Computed values

With r2SCAN, we obtain for LaPtGe2Al (I4mm) a volume of the unit cell of 201.6 Å³, a number of atoms in the cell of 10 and a volume per atom of 20.16 Å³.
Calculations on B2O12Rb3V3 (P31m) with r2SCAN yield a volume of the unit cell of 272.6 Å³, a number of atoms in the cell of 20 and a volume per atom of 13.63 Å³.
Calculations on Hf2Si6Ti (C222) with PW91 yield a unit cell volume (Z = 2) of 283.0 Å³.
Calculations on Co2InMn (Fm-3m) with PBEsol yield a cell volume of 203.8 Å³ and a number of formula units Z of 4.
Calculations on Ga4SeS3 (P3m1) with PET-MAD-S 1.6+D3(BJ) (machine-learned potential) yield a unit-cell volume of 176.9 Å³ and a number of formula units Z of 1.
With HSE06, we obtain for cubic NiO3Sr (remark: doubtful) a conventional cell volume of 55.32 Å³ and a number of formula units Z of 1.
With PBE+U, we obtain for Gd3InO6 (R-3) a volume of the conventional unit cell (hexagonal axes) of 930.0 Å³, a number of formula units Z of 6 and a volume per atom of 15.50 Å³.
Calculations on C2Hf3Pb2 (R-3m) with r2SCAN yield a unit cell volume (hexagonal axes, 21 atoms) of 399.2 Å³.
Calculations on anatase TiO2 (I41/amd) with Buckingham (force field) yield a unit cell volume (12 atoms) of 136.0 Å³.
Calculations on AuGa12PtSr2 (I4/mmm) with HISS yield a unit cell volume (Z = 2) of 628.6 Å³.
With PBEsol, we obtain for CGeSi6 (Cmm2) a conventional cell volume of 300.3 Å³, a number of formula units Z of 2 and a volume per atom of 18.77 Å³.
Calculations on C3Ti2W (C2/m) with r2SCAN yield a volume of the conventional unit cell of 243.4 Å³ and a number of atoms in the cell of 24.
Calculations on LiNaO6Ta2 (Fm-3m) with PBEsol yield a unit-cell volume of 489.6 Å³ and a number of atoms in the cell of 40.
With MACE-MPA-0 (machine-learned potential), we obtain for Co3IrNi2Rh2 (C2/m) a unit cell volume (Z = 2) of 199.4 Å³.
With r²SCAN+U, we obtain for NiFe2O4 (Pma2) a cell volume of 440.6 Å³ and a number of formula units Z of 6.
Calculations on Cd5S2Se2Te (I-4m2) with Stillinger-Weber (force field) yield a cell volume of 552.9 Å³ and a number of formula units Z of 2.
With r²SCAN+rVV10, we obtain for IrPt2Se6 (C2/m) a unit-cell volume (18 atoms) of 392.2 Å³.
With PBEsol, we obtain for MoO4Zr (I4_1/amd) a cell volume of 247.6 Å³ and a number of atoms in the cell of 24.
Calculations on N3TaZn2 (Cmc2_1) with SOGGA yield a conventional cell volume of 297.4 Å³, a number of atoms in the cell of 24 and a volume per atom of 12.39 Å³.
With PBEsol, we obtain for Rh7Sn (Fm-3m) a unit cell volume (32 atoms) of 453.4 Å³.
Calculations on Ca2GaBi4 (I4/mmm) with r²SCAN+rVV10 yield a conventional cell volume (Z = 2) of 428.0 Å³.
Calculations on Cd2Hg2Te5Zn (R3m) with Stillinger-Weber (force field) yield a unit cell volume (hexagonal axes) of 978.6 Å³ and a number of formula units Z of 3.
Calculations on Mo2P4TaW (Amm2) with AM05 yield a unit cell volume of 229.9 Å³ and a number of atoms in the cell of 16.
With r2SCAN, we obtain for Hf2N (Pnnm) a unit cell volume of 91.92 Å³ and a number of atoms in the cell of 6.
With PBEsol+D3(BJ), we obtain for Au2CsK2P2Rb (Pm) a volume of the unit cell of 219.1 Å³, a number of formula units Z of 1 and a volume per atom of 27.39 Å³.
Calculations on Ga4O24Sc11Sn (P1) with HSE06 yield a conventional cell volume of 919.2 Å³ and a number of formula units Z of 2.
With r2SCAN, we obtain for Si4TaTiW2 (Pmm2) a unit cell volume (Z = 1) of 121.1 Å³.
With MACE-MPA-0 (machine-learned potential), we obtain for CNTi2V2 (C2/m) a unit cell volume (24 atoms) of 282.2 Å³.
Calculations on O14Os3Sn4 (Cmmm) with r2SCAN yield a volume of the unit cell of 966.0 Å³, a number of atoms in the cell of 84 and a volume per atom of 11.50 Å³.
Calculations on AsScY (I4/mmm) with PBE yield a unit cell volume of 269.3 Å³ and a number of atoms in the cell of 12.
Calculations on PdSi (P213) with PBE yield a cell volume V (Z = 4) of 116.3 Å³.
Calculations on N7P4Rb (Pnma) with r2SCAN yield a unit cell volume of 574.1 Å³, a number of formula units Z of 4 and a volume per atom of 11.96 Å³.